Computed values

crystal & symmetry & case & functional & remark & surface ionization energy [eV] \\
\hline
AgCuIn$_2$S$_4$ & I$\bar{4}$ & (101) face, terminated by S over In, from the bulk band edges & hybrid DFT (HSE06) & - & 6.17 \\
Sc2Se3 & P-3m1 & sheet, 2 layers & rev-vdW-DF2 & - & 6.38 \\
AsFSrZn & P4/nmm & (101) face, terminated by Sr over ZnF, from the bulk band edges & DFT (r2SCAN) & - & 2.66 \\
CsMgBr3 & P63/mmc & (10-10) surface, 19.6 Å film & DFT (LDA) & - & 5.96 \\
Pb$_5$SSe$_3$Te & I4mm & (100) face, 8.7 Å film & rMS-RPBEl & - & 4.46 \\
Ba3Cu2O5 & Immm & (114) surface, ending in Cu over BaO, from the bulk band edges & DFT (r2SCAN) & - & 3.86 \\
BaFeLa$_2$S$_5$ & I4/mcm & (101) face, terminated by half a layer of S over La, from the bulk band edges & DFT (r2SCAN) & - & 4.53 \\
BaO3 & Aea2 & (011) surface, ending in half a plane of O over 2 O, from the bulk band edges & DFT (r2SCAN) & - & 4.21 \\
CdSe$_4$Zn$_3$ & P$\bar{4}$3m & (110) face, terminated by CdZnSe$_2$ over Se, from the bulk band edges & DFT (r2SCAN) & - & 5.90 \\
Mg2HgZnSe4 & I-42m & (110) surface, ending in Se over 2 Mg, from the bulk band edges & hybrid DFT (HSE06) & - & 6.28 \\
tetragonal strontium nickel tungstate & - & (001) face, terminated by NiWO$_4$ over Sr$_2$O$_2$, from the bulk band edges & r2SCAN+U & - & 6.38 \\
F$_3$Ge$_3$O$_4$P & P1 & (1$\bar{1}$1) face, terminated by F (out of OF) over O, from the bulk band edges & hybrid DFT (HSE06) & - & 7.89 \\
CdAlSbTe & R3m & (11-20) surface & r2SCAN+rVV10 & - & 5.31 \\
CdCu$_2$GeSe$_3$Te & Cm & (001) face, terminated by half a layer of Cu over TeSe, from the bulk band edges & hybrid DFT (HSE06) & - & 4.94 \\
TaWO5 & C2/c & (11-2) surface, ending in O over O, O and Ta2W2O4, from the bulk band edges & r2SCAN+U & - & 6.91 \\
Be4As2O & R-3 & (0001) surface & r2SCAN+rVV10 & - & 5.17 \\
BiMgO3 & P21/c & (010) surface, ending in O over 2 O, from the bulk band edges & DFT (r2SCAN) & - & 5.90 \\
Mg5TeSe4 & I-4m2 & (001) surface, ending in half a plane of Mg over Te, from the bulk band edges & r2SCAN+rVV10 & - & 5.17 \\
BaCsI$_3$ & Pnma & (101) face & r2SCAN+rVV10 & - & 6.17 \\
C16H14N2O4Pb & C2/c & (010) surface, ending in 2 H over 2 H and C2N2, from the bulk band edges & hybrid DFT (HSE06) & - & 5.82 \\
Br$_4$NaNd & P$\bar{1}$ & (11$\bar{1}$) face & DFT (r2SCAN) & 4f levels left out & 7.35 \\
Al$_4$O$_7$Sn & Pmn2$_1$ & (210) face, terminated by AlO$_3$ over Al, from the bulk band edges & hybrid DFT (HSE06) & - & 7.56 \\
α-hafnium oxide phosphate & - & (10$\bar{1}$) face, terminated by HfO$_3$ over O, from the bulk band edges & hybrid DFT (HSE06) & - & 8.27 \\
HoOF & R-3m & (0001) surface, ending in F over Ho, from the bulk band edges & hybrid DFT (HSE06) & 4f levels left out & 7.58 \\